Computed values

crystal  symmetry  system  method  remark  result
MnRh3  Cmmm  -  r²SCAN  -  Mn 3d PDOS at E_F (states/eV/Mn atom) 0.51; Rh 4d PDOS at E_F (states/eV/Rh atom) 1.09
Ba1 P1 Te3  P2_1/c, monoclinic  -  r²SCAN+rVV10  -  Pugh's ratio B/G 2.93; longitudinal speed of sound 2.71 km s⁻¹; transverse elastic wave velocity v_t 1.31 km s⁻¹; average speed of sound 1.47 km s⁻¹; Debye temperature 134 K; minimum lattice thermal conductivity 0.28 W/m-K
Cd3HgSe4  Pm  -3.6% biaxial strain in the (100) plane, other dimensions held  PBEsol  -  E_strained − E_unstrained 30.03 meV atom⁻¹; mean in-plane stress (negative in compression) -4.916 GPa
In2 Ni1 Sr2  C2/m, monoclinic  -  r²SCAN  -  formation energy from the elements -0.37 eV atom⁻¹
La1 Mg8 Sb6  R-3, rhombohedral  -  r²SCAN+rVV10  -  Sb quadrupolar coupling magnitude 103 MHz; highest pure quadrupole resonance frequency of antimony 30.7 MHz
HfRh6Zn5  Cmmm  -  r²SCAN  -  lightness (L*) 76; colour parameter a* 0.00; colour coordinate b* 1; CIE 1976 a,b chroma 1
C8H12Cu2O8P2  P21/c  (011) surface, ending in H (out of HO) over H (out of CH2O3), O, half a plane of H, 3 H, Cu, H, CHO3 (out of CH2O3), O (out of HO) and CuC  r²SCAN+rVV10  -  specific surface energy 0.38 J m-2
A-type La2O3  -  germanium–germanium defect pair (GeLa–GeLa)  HSE06  some electrons of Ge_La–Ge_La(-4) may be the host's own; Ge_La–Ge_La(-4) may not be converged; the host may rearrange around Ge_La–Ge_La(-4)  binding energy for Fermi level at the conduction band minimum (isolated defects minus complex) -1.68 eV